Simulation summary

r2SCAN+rVV10 predicts that Sb₄Te₃ (R3̄m, No. 166) (for T = 300 K) has a frequency below which heat is carried in 100 nm grains (50%) of 47 cm-1 and a frequency below which heat is carried in 100 nm grains (90%) of 115 cm-1.

r2SCAN predicts that Ga₂GeO₄F₂ (Pnma, No. 62) (for T = 300 K) has a frequency below which heat is carried in 100 nm grains (50%) of 84 cm-1 and a frequency below which heat is carried in 100 nm grains (90%) of 226 cm-1.

r2SCAN gives CaMgIn2 (Fm-3m) (at 300 K) a frequency below which heat is carried in 100 nm grains (50%) of 50 cm-1 and a frequency below which heat is carried in 100 nm grains (90%) of 87 cm-1.

r2SCAN gives TiIrZnAl (F4̄3m, No. 216) (for T = 600 K) a frequency below which heat is carried in 100 nm grains (50%) of 76 cm-1 and a frequency below which heat is carried in 100 nm grains (90%) of 278 cm-1.

r2SCAN+rVV10 gives CaSnI₄ (C2/m, No. 12) (for T = 300 K) a frequency below which heat is carried in 100 nm grains (50%) of 34 cm-1 and a frequency below which heat is carried in 100 nm grains (90%) of 92 cm-1.

r2SCAN predicts that CaSi₂B₂O₈ (Pnma, No. 62) (for T = 600 K) has a frequency below which heat is carried in 100 nm grains (50%) of 93 cm-1 and a frequency below which heat is carried in 100 nm grains (90%) of 452 cm-1.

r2SCAN+rVV10 gives FeIn₂TeSe₃ (P1, No. 1) (for T = 300 K) a frequency below which heat is carried in 100 nm grains (50%) of 35 cm-1 and a frequency below which heat is carried in 100 nm grains (90%) of 65 cm-1.

r2SCAN predicts that HfP₂S₆ (P4₂/m, No. 84) (for T = 300 K) has a frequency below which heat is carried in 100 nm grains (50%) of 38 cm-1 and a frequency below which heat is carried in 100 nm grains (90%) of 194 cm-1.

r2SCAN gives antifluorite Be₂C (for T = 300 K) a frequency below which heat is carried in 100 nm grains (50%) of 419 cm-1 and a frequency below which heat is carried in 100 nm grains (90%) of 633 cm-1.

r2SCAN predicts that CuAl₂CrTi₂S₈ (Cm, No. 8) (for T = 300 K) has a frequency below which heat is carried in 100 nm grains (50%) of 70 cm-1 and a frequency below which heat is carried in 100 nm grains (90%) of 159 cm-1.

r2SCAN predicts that Cu3(PO4)2 (P-1) (at 300 K) has a frequency below which heat is carried in 100 nm grains (50%) of 103 cm-1 and a frequency below which heat is carried in 100 nm grains (90%) of 235 cm-1.

r2SCAN gives BaYSi4N7 (P63mc) (at 300 K) a frequency below which heat is carried in 100 nm grains (50%) of 95 cm-1 and a frequency below which heat is carried in 100 nm grains (90%) of 352 cm-1.